When a sheet of PH4I (space group P4/nmm) (2 layers) is calculated with vdW-DF-C09, the surface electron affinity is 3.1 eV.
We ran HSE06 on InAlN2 (0 1 0) (space group Pna21, orthorhombic) (terminated by N over InAl, from the bulk band edges) and found that its surface electron affinity is 3.6 eV.
We ran r2SCAN on YAlO3 (1 0 0) (space group Cmcm, orthorhombic) (terminated by 2 O over Y, from the bulk band edges) and found that its surface electron affinity is 1.1 eV.
When the (010) surface of Ag2CdZn3Ga2S8 (space group P1) (ending in Zn2S over S, from the bulk band edges) is calculated with HSE06, the surface electron affinity is 4.1 eV.
We ran r²SCAN+rVV10 on olivine-type Ca2SiSe4 (1 0 0) (terminated by Ca over 2 Se, from the bulk band edges) and found that its surface electron affinity is 3.7 eV.
We ran HSE06 on the (110) surface of Ag2Al2TeSe3 (space group C2) (ending in Ag over Se, from the bulk band edges) and found that its surface electron affinity is 3.7 eV.
When Ba3Rh(CN)3 (11-20) (space group P63/m, hexagonal) (terminated by N (out of BaN) over Ba, CN, Ba (out of BaN) and BaCN, from the bulk band edges) is calculated with HSE06, the surface electron affinity is 1.1 eV.
We ran HSE06 on Ga2Ge2O7 (1 1 0) (space group C2/m, monoclinic) (terminated by 2 O over Ga, from the bulk band edges) and found that its surface electron affinity is 5.0 eV.
When the (121) surface of Sr2MnTeO6 (space group I4/m) (ending in half a plane of Te over SrO, from the bulk band edges) is calculated with r²SCAN+U, the surface electron affinity is 2.0 eV.
We ran r²SCAN+rVV10 on Mo2SeS3 (0001) (space group P-6m2, hexagonal) (terminated by S over Mo, S and Se, from the bulk band edges) and found that its surface electron affinity is 4.6 eV.
We ran HSE06 on C10H4O4Pb (1 0 1) (space group P-1, triclinic) (terminated by O over O and C, from the bulk band edges) and found that its surface electron affinity is 3.5 eV.
When SrMg2O3 (0 1 0) (space group Immm, orthorhombic) (terminated by SrMg2O3 over SrMg2O3, from the bulk band edges) is calculated with HSE06, the surface electron affinity is 0.7 eV.
We ran r2SCAN on the (100) surface of CsRb2SiF7 (space group P4/mbm) (ending in Rb over F, from the bulk band edges) and found that its surface electron affinity is -0.7 eV.
When Ba2BiIrO6 (1 1 1) (space group P-1, triclinic) (terminated by a half-occupied layer of Bi over Ba, from the bulk band edges) is calculated with r2SCAN, the surface electron affinity is 2.9 eV.
When Cu2TeS3 (0 1 0) (space group Cc, monoclinic) (terminated by CuS over S, from the bulk band edges) is calculated with r2SCAN, the surface electron affinity is 3.9 eV.
We ran r2SCAN on BeSe (1 0 0) (space group P42/mnm, tetragonal) (terminated by Be over Se, from the bulk band edges) and found that its surface electron affinity is 2.9 eV.